We ran r2SCAN on La4Ge2Bi [I-42d] and found that its cell volume V (Z = 4) is 878.9 Å³.
When monoclinic CdSO4 (cadmium(II) sulfate) [#15] is calculated with PBEsol, the cell volume V is 331.4 Å³ and the number of formula units Z is 4.
When triclinic SnIn5Sb3Te [#1] is calculated with r2SCANh, the cell volume V is 353.8 Å³, the number of formula units Z is 1 and the volume per atom is 35.38 Å³.
We ran r2SCAN on cubic MgK6H8 [#225] and found that its cell volume V is 1262 Å³ and its number of atoms in the cell is 60.
When Rb4PbU3O12 [Im-3m] is calculated with r2SCAN, the cell volume V (40 atoms) is 678.4 Å³.
When ScLuAl2O6 [P-3m1] is calculated with r2SCAN, the cell volume V (Z = 1) is 108.6 Å³.
We ran SevenNet-0 (machine-learned potential) on orthorhombic Pb2Co3Fe3C2 [#47] and found that its cell volume V is 120.5 Å³ and its number of atoms in the cell is 10.
We ran r2SCAN on orthorhombic RhP (rhodium monophosphide) [#62] and found that its cell volume V (8 atoms) is 111.4 Å³.
When L12 ScAl3 [Pm-3m] is calculated with revTPSS, the cell volume V is 67.71 Å³, the number of atoms in the cell is 4 and the volume per atom is 16.93 Å³.
We ran vdW-DF2 on TiS [P63/mmc] and found that its cell volume V (4 atoms) is 65.02 Å³.
We ran PBEsol on orthorhombic InAuNi [#74] and found that its cell volume V (Z = 4) is 215.6 Å³.
We ran r2SCAN on Li2GaAlO4 [P2/m] and found that its cell volume V is 67.28 Å³ and its number of atoms in the cell is 8.
When kesterite CZSiS is calculated with PBEsol, the cell volume V is 280.8 Å³ and the number of formula units Z is 2.
When triclinic ReTa2RhBi12O28 [#1] is calculated with HSE06, the cell volume V is 660.9 Å³ and the number of atoms in the cell is 44.
We ran MACE-MPA-0 (machine-learned potential) on rhombohedral ordered ScSb0.5As0.5 [#166] and found that its cell volume V (hexagonal axes) is 276.0 Å³ and its number of atoms in the cell is 12.
When triclinic PtSi3P2 [#1] is calculated with r2SCAN+rVV10, the cell volume V (Z = 2) is 204.5 Å³ and the volume per atom is 17.04 Å³.